With r2SCAN+rVV10, we obtain for orpiment (arsenic trisulfide) (at 300 K) an intragranular κ_lat along the a axis (grain size 100 nm) of 2.3 W m-1 K-1, a single-grain lattice thermal conductivity κl (b axis, 100 nm grain) of 0.69 W m-1 K-1 and an intragrain lattice thermal conductivity along c for a grain size of 100 nm of 4.4 W m-1 K-1.
With DFT (r2SCAN), we obtain for K2LiAsF6 (Fm-3m) a computed energy band gap of 5.00 eV.
Calculations on Nb2Se (P4/nmm) with DFT (r2SCAN) yield a computed energy band gap of 0.00 eV.
Calculations on Sr5N2Se2 (C2/m) with N12-SX yield a computed energy band gap of 1.51 eV.
Calculations on Rb2K2BeP2 (R-3m) with SCAN yield an electron effective mass m* of 0.32 mₑ.
Calculations on electrons in Mg3TeSe2 (Cc) with HSE06+SOC yield a Seebeck coefficient S at T = 600 K and doping concentration 1e+18 cm⁻³ of -378 uV/K, a Seebeck coefficient S at T = 600 K and doping concentration 1e+19 cm⁻³ of -191 uV/K and a Seebeck coefficient S at T = 600 K and doping concentration 1e+20 cm⁻³ of -75 uV/K.
Calculations on InSn(BF4)F2 (C2) with r2SCAN+rVV10 yield a band gap pressure coefficient of -874 meV/GPa, a computed V(dE_g/dV) of 5.29 eV and a bulk modulus of elasticity of 6.1 GPa.
Calculations on C17H16BrNO3S (P-1) with r2SCAN+rVV10 shifted to the HSE06 gap yield a static refractive index n(0) of 1.77, an ion-clamped dielectric constant of 3.15, a refractive index at a wavelength of 589 nm of 1.82, a long-wavelength birefringence of 0.142, a birefringence (λ = 589 nm) of 0.159 and an Abbe no. of 24.
With r2SCAN+rVV10, we obtain for Sr4LaSe5 (I4/mmm) a NN La–Se separation of 3.07 Å and a NN Sr–Se separation of 3.09 Å.
Calculations on GdSbBr6 (C2) with r2SCAN+rVV10 yield a Js of 0.30 T.
With hybrid DFT (HSE06), we obtain for KAg2MoCl8 (P-1) a computed bandgap Eg for a single spin orientation of 2.53 eV.
With r2SCAN+rVV10, we obtain for amorphous Hf33Al30Y24Ta13 oxide (remark: a learned potential made the glass; this method failed its lab check; its conductivities tend to be low) an Allen-Feldman thermal conductivity at 600 K of 1.01 W m-1 K-1.
With r2SCAN+rVV10 with HSE06 band edges, we obtain for RbLaS2(0001) [R-3m] covered by CdS(111)B [F-43m], lattice match 3 a valence band offset Ev(film) − Ev(substrate) of 0.415 eV and a conduction band offset Ec(film) − Ec(substrate) of -0.902 eV.
Calculations on scandium monosilicide (Pnma) with DFT (r2SCAN) yield a ⟨q_Bader⟩(Sc) of 1.46 e and a ⟨q_Bader⟩(Si) of -1.46 e.
Calculations on Ba2U2O7 (Imma) with r2SCAN+U yield an avg. on-site spring constant k of Ba of 88 N/m, an avg. on-site spring constant k of U of 474 N/m and an avg. on-site spring constant k of O of 135 N/m.
Calculations on Cu_{i} in Tb3Cu3Sb4 (I-43d) (in the growth that favours it most) with r2SCAN with HSE06 band edges yield a defect formation energy with EF halfway between the VBM and CBM of 1.24 eV.
Calculations on Si_{Sb} in Ba2NdSbO6 (R-3) with r2SCAN with HSE06 band edges (remark: further charges may be stable) yield a ZPL (e⁻ capture at q = 0) of 4.20 eV, a relaxation energy for electron capture in charge state 0 of 1.20 eV, an avg. phonon energy (e⁻ capture at q = 0) of 60 meV, a lower bound on the electron–phonon coupling strength (Huang–Rhys S) for electron capture at defect charge 0 of 20.1, a classical barrier for electron capture by multiphonon emission at a center of charge 0 of 1.87 eV and an Eem (radiative e⁻ capture, initial charge 0) of 3.00 eV.
Calculations on RhCu5 (C2/m) with DFT (r2SCAN) yield a main component Vzz of the EFG tensor at Rh of -1.88 ×10²¹ V/m² and an asymmetry parameter η of the Rh EFG tensor of 0.08.
With DFT (PBE), we obtain for wurtzite magnesium telluride an enthalpy of formation of -0.88 eV atom⁻¹. Experiment gives it a formation enthalpy of -208 kJ/mol, or -1.08 eV/atom (wurtzite (B4), 298 K).
Calculations on Ca2Mo3O8 (P-1) (at 600 K) with r2SCAN+U yield an intragranular κ_lat along the a axis (grain size 100 nm) of 2.9 W m-1 K-1, a single-grain lattice thermal conductivity κl (b axis, 100 nm grain) of 4.0 W m-1 K-1 and an intragrain lattice thermal conductivity along c for a grain size of 100 nm of 2.7 W m-1 K-1.
Calculations on BaCuSn2 (Cmcm) with PBEsol+SOC yield a TCR at room temperature of 0.34 % per K, a resistivity ρ at T = 77 K of 8.2 μΩ·cm, a 300 K resistivity of a 8 nm line along the most conductive of the three axes of 47 μΩ·cm, a 300 K current-weighted mean free path of conduction electrons of 6.4 nm, a Drude relaxation time at room temperature of 8.8 fs and an electron thermal conductivity ke at room temperature (WF law) of 20 W m-1 K-1.
With r2SCAN+SOC, we obtain for PtSe4 (P21/c) (remark: The undoped crystal's own electrons and holes change the coefficient by 10 μV/K or more up to 10²¹ per cm³ at 300 K, up to 10²¹ at 600 K and up to 10²¹ at 900 K, and the second set's often at heavier doping and lower temperature too. Those values, of which some even have their sign reversed, hang on the overlap, and on giving electrons and holes the same relaxation time. r2SCAN can close a real gap. HSE06 gives these bands no gap) an intrinsic Seebeck coefficient along the direction of highest electrical conductivity at room temperature of -10 uV/K, an intrinsic Seebeck coefficient along the direction of highest electrical conductivity at 600 K of -12 uV/K, an intrinsic Seebeck coefficient along the direction of highest electrical conductivity at 900 K of -11 uV/K, an undoped Seebeck coefficient along the second-best conducting direction at room temperature of 0 uV/K, an undoped Seebeck coefficient along the second-best conducting direction at 600 K of 5 uV/K and an undoped Seebeck coefficient along the second-best conducting direction at 900 K of 19 uV/K.
Calculations on BaCrTeO6 (C2) with r2SCAN+U yield a net magnetization of 0.00 μB/atom.
With HSE06+SOC, we obtain for AlSb/InP0.75Sb0.25 on GaSb(001) a conduction band offset Ec(second layer) − Ec(first layer) of -0.992 eV, a valence band offset Ev(first layer) − Ev(second layer) of 0.158 eV, a computed energy gap of the first layer of 1.456 eV and a computed energy gap of the second layer of 0.622 eV.
Calculations on LaB8 (P6/mmm) with DFT (r2SCAN) yield a V/N of 15.4 Å³ per atom.
Calculations on niobium tetrachloride (C2/m) with r2SCAN+SOC (remark: The undoped crystal's own electrons and holes change the coefficient by 10 μV/K or more up to 10¹⁹ per cm³ at 900 K, and the second set's often at heavier doping and lower temperature too. Those values, of which some even have their sign reversed, hang on the gap, and on giving electrons and holes the same relaxation time. r2SCAN usually makes a gap too narrow. HSE06 gives these bands a gap of 2.02 eV; The holes are so heavy that they may hop rather than move in bands, which the calculation assumes) yield an intrinsic carrier density at 900 K of 8.2e+17 per cm³.
Calculations on Cu5Ag (P4/mmm) with DFT (r2SCAN) yield a first-neighbor distance r(Cu–Cu) of 2.50 Å and a first-neighbor distance r(Ag–Ag) of 2.67 Å.
With DFT (PBEsol), we obtain for Y2CuO2 (I4/mmm) a V/N of 17.2 Å³ per atom.
With DFT (r2SCAN), we obtain for ZnAu2F8 (P21/c) (at 300 K) a median phonon group velocity (heat-carrying modes, minimum-κ direction) of 0.83 km s⁻¹ and a median lifetime of heat-carrying phonons along the direction of lowest thermal conductivity of 7.7 ps.
With EAM (force field), we obtain for TaMoCo (I4mm) (remark: doubtful: it relaxed to a cell whose proportions differ from the given one's by over 8%; without LO-TO splitting) a maximum zone-center phonon frequency (no LO-TO splitting) of 215 1/cm.
Calculations on Zn3S2Te (I-4m2) (-0.5% uniaxial strain along [001]) with hybrid DFT (HSE06) yield a computed energy band gap of 2.21 eV.
Calculations on Pd3AuBi2Sb6 (R-3) with DFT (r2SCAN) yield a 400–700 nm absorption cross section per volume of a sphere in water in the small-particle limit of 10 μm²/μm³ and a 700–1350 nm absorption cross section per volume of a sphere in water in the small-particle limit of 3.2 μm²/μm³.